crystal & symmetry & method & remark & result \\
\hline
ZrAl4C4 & P-3m1 & the RPA on formation and cohesion (on r2SCAN's orbitals) & from hcp Zr & formation energy by the RPA -0.46 eV per atom \\
AlTeI & Pnnm, #58 & the RPA on formation and cohesion (on r2SCAN's orbitals) & - & formation energy by the RPA -0.73 eV per atom; cohesive energy by the RPA 2.94 eV per atom \\
Y3In2 & P4/mbm, #127 & the RPA on formation and cohesion (on r2SCAN's orbitals) & from fcc In & formation energy by the RPA -0.44 eV per atom \\
BaCaNI & R-3m, #166 & the RPA on formation and cohesion (on r2SCAN's orbitals) & - & formation energy by the RPA -1.24 eV per atom; cohesive energy by the RPA 3.57 eV per atom \\
Cr2SiB2 & Cmmm, #65 & the RPA on formation and cohesion (on r2SCAN's orbitals) & - & formation energy by the RPA -0.35 eV per atom; cohesive energy by the RPA 4.93 eV per atom \\